Computed values

Crystal, Space group, Theory, Remark, Result
MnFeSi5, Cmmm, r²SCAN, -, unit cell volume (Z = 4) 366.2 Å³
La2InCd, P4/mmm, r2SCAN+D4, -, volume of the unit cell (Z = 1) 121.8 Å³
MoWRh6, P-6m2, TM, -, unit cell volume 112.3 Å³; number of atoms in the cell 8; volume per atom 14.04 Å³
Ni15Cu4Ga, P4/mmm, r²SCAN, -, volume of the conventional unit cell 215.4 Å³; number of atoms in the cell 20
BiSbTe2, P3m1, PET-OMat-S+D3(BJ) (machine-learned potential), -, unit cell volume 391.2 Å³; number of atoms in the cell 12
Mo2S3Se, C2/m, PET-OMAD-S+D3(BJ) (machine-learned potential), -, volume of the conventional unit cell (24 atoms) 405.2 Å³
Mg3Zn2O5, C2/m, SevenNet-l3i5 (machine-learned potential), -, cell volume 197.3 Å³; number of atoms in the cell 20
Ba3Lu2O5Se, P4/mmm, HSE, -, volume of the conventional unit cell 216.1 Å³; number of atoms in the cell 11
GeF2, Pnma, GGA-PBE, doubtful: it relaxed to a cell whose proportions differ from the given one's by over 8%, unit cell volume 174.3 Å³; number of atoms in the cell 12
Yb2VO4, P21/c, r2SCAN+U, -, unit-cell volume 329.3 Å³; number of atoms in the cell 28
CaLaCo4P4, P4/mmm, SevenNet-0 (machine-learned potential), -, volume of the unit cell 151.2 Å³; number of atoms in the cell 10
LaRu3B2, P6/mmm, GAM, -, unit cell volume 80.06 Å³; number of formula units Z 1; volume per atom 13.34 Å³
InAlAsSb, Pmm2, RPBE, -, unit cell volume 123.2 Å³; number of formula units Z 1
MgHf2, C2/m, r²SCAN, -, conventional cell volume (6 atoms) 135.2 Å³; volume per atom 22.53 Å³
LaAl2As2, P-3m1, r²SCAN, -, conventional cell volume 113.4 Å³; number of atoms in the cell 5
TaRhSi, Pnma, r²SCAN, -, volume of the unit cell 173.9 Å³; number of atoms in the cell 12
Rb3(BF4)F2, P-421m, r²SCAN, -, cell volume V 381.0 Å³; number of formula units Z 2
Pb2Sn2SeTe3, R3m, MACE-MPA-0 (machine-learned potential), -, unit-cell volume (hexagonal axes) 788.8 Å³; number of formula units Z 3
HgZn2Cd2STe4, P1, r²SCAN, -, unit cell volume 302.2 Å³; number of atoms in the cell 10
Pb2ZnI6, P3m1, PBE+D3(BJ), -, volume of the unit cell 338.3 Å³; number of atoms in the cell 9
Li2Pd3SN8, R-3m, MACE-MPA-0 (machine-learned potential), -, conventional cell volume (hexagonal axes) 442.5 Å³; number of atoms in the cell 42
Ta2Co, I4/mcm, GGA-PBE, -, conventional cell volume 186.5 Å³; number of atoms in the cell 12
half-Heusler NiMnSb, -, GGA-PBEsol, -, volume of the unit cell (12 atoms) 197.2 Å³; volume per atom 16.43 Å³
TaMoC2, P4/mmm, optB86b-vdW, -, volume of the conventional unit cell (4 atoms) 42.98 Å³